At the harmonic phonons (r²SCAN+U, with PBEsol+U's Born charges) level, trigonal Li2VO2 (P-3m1) shows a most imaginary phonon (negative, or 0 if there is none) by r2SCAN+U of 0 cm⁻¹, a top of the phonon spectrum by r2SCAN+U of 696 cm⁻¹, a mean phonon frequency by r2SCAN+U of 416 cm⁻¹, a ratio of the lowest phonon gap's upper edge to its lower (1 if there is no gap) by r2SCAN+U of 1, a zero-point energy by r2SCAN+U of 77.4 meV per atom and a vibrational entropy at 298 K by r2SCAN+U of 67.5 J/(mol K).